{"compound": "Sb₃AsTe₃", "space_group": "No. 166", "method": "r2SCAN+rVV10", "N(E_F) with SOC [per eV per atom]": 0.03}
{"compound": "Np₂Pd₂In", "space_group": "No. 127", "method": "DFT (r2SCAN)", "N(E_F) with SOC [per eV per atom]": 0.61}
{"compound": "HfTi₂In", "space_group": "No. 123", "method": "DFT (r2SCAN)", "N(E_F) with SOC [per eV per atom]": 0.81}
{"compound": "Ag₃OsBr₆Cl₂", "space_group": "No. 12", "method": "r2SCAN+rVV10", "N(E_F) with SOC [per eV per atom]": 0.29}
{"compound": "V₂WMo₂", "space_group": "No. 166", "method": "DFT (r2SCAN)", "N(E_F) with SOC [per eV per atom]": 0.53}
{"compound": "Ti₄AuGaC₂", "space_group": "No. 187", "method": "DFT (r2SCAN)", "N(E_F) with SOC [per eV per atom]": 0.68}
{"compound": "CaLaIr2Ga", "space_group": "Imm2", "method": "DFT (r2SCAN)", "N(E_F) with SOC [per eV per atom]": 0.55}
{"compound": "Zr₃Ti₂Ir₃", "space_group": "No. 193", "method": "DFT (r2SCAN)", "N(E_F) with SOC [per eV per atom]": 0.83, "cohesive energy including spin-orbit coupling [eV per atom]": 6.53}
{"compound": "K₄ThPu₃S₈", "space_group": "No. 166", "method": "r2SCAN+rVV10", "N(E_F) with SOC [per eV per atom]": 0.61}
{"compound": "SrLaIr2Ge4", "space_group": "Amm2", "method": "DFT (r2SCAN)", "N(E_F) with SOC [per eV per atom]": 0.46}
{"compound": "Ba₆IrO₂", "space_group": "No. 15", "method": "r2SCAN+rVV10", "N(E_F) with SOC [per eV per atom]": 0.46}
{"compound": "Hf₈In₂C₃N₃", "space_group": "No. 164", "method": "DFT (r2SCAN)", "N(E_F) with SOC [per eV per atom]": 0.21}
{"compound": "ZnIn₅Te₈", "space_group": "No. 5", "method": "r2SCAN+rVV10", "N(E_F) with SOC [per eV per atom]": 0.38}
{"compound": "LiLa₂Ir₄Ge₃", "space_group": "No. 115", "method": "DFT (r2SCAN)", "N(E_F) with SOC [per eV per atom]": 0.48}
{"compound": "BiRu₂O₇", "space_group": "No. 24", "method": "DFT (r2SCAN)", "N(E_F) with SOC [per eV per atom]": 0.18}
{"compound": "CaMg4Au5", "space_group": "P4/mmm", "method": "DFT (r2SCAN)", "N(E_F) with SOC [per eV per atom]": 0.33}